With HISS, we obtain for YC [Cmcm] a unit-cell volume of 127.6 Å³ and a number of formula units Z of 4.

With DFT (r2SCAN), we obtain for hexagonal Ti₃GeN₂ [P6₃/mmc] a cell volume of 139.2 Å³ and a number of atoms in the cell of 12.

With PBE+D3(BJ), we obtain for monoclinic Sb₂S₃ (antimony(III) sulfide) [C2/m] a volume of the unit cell of 476.6 Å³, a number of atoms in the cell of 20 and a volume per atom of 23.83 Å³.

With r2SCAN0, we obtain for La2Ti2O7 [P21] a unit cell volume of 551.3 Å³ and a number of atoms in the cell of 44.

Calculations on MgAgGaSe2S [P1] with DFT (r2SCAN) yield a conventional cell volume (12 atoms) of 290.8 Å³ and a volume per atom of 24.23 Å³.

Calculations on Dy5Ru2Te2 [Cmce] with DFT (r2SCAN) yield a conventional cell volume of 927.4 Å³ and a number of atoms in the cell of 36.

Calculations on tetragonal GeBiGaSe₄ [I4̄m2] with DFT (r2SCAN) yield a volume of the conventional unit cell of 347.7 Å³ and a number of formula units Z of 2.

Calculations on monoclinic CoNiGeSi [P2₁/m] with MACE-MPA-0 (machine-learned potential) yield a volume of the conventional unit cell of 101.4 Å³ and a number of atoms in the cell of 8.

Calculations on cubic In₄LaY [F4̄3m] with r2SCAN+SOC yield a cell volume of 629.3 Å³ and a number of atoms in the cell of 24.

Calculations on tetragonal HgAl₂Se₄ [I4̄2m] with HSEsol yield a conventional cell volume (Z = 2) of 348.6 Å³.

Calculations on rhombohedral V₆CrGe [R3̄] with DFT (r2SCAN) yield a cell volume (hexagonal axes, 24 atoms) of 312.9 Å³.

With CHGNet 0.3.0 (machine-learned potential), we obtain for rhombohedral GeSi₃ [R3m] a unit-cell volume (hexagonal axes) of 254.3 Å³ and a number of formula units Z of 3.